{"compound": "orthorhombic AlScCaSi2", "space_group": "Pnma, no. 62", "method": "r2SCAN meta-GGA", "line resistivity at 8 nm linewidth and 300 K (square cross-section, r2SCAN) [μΩ·cm]": 57.4}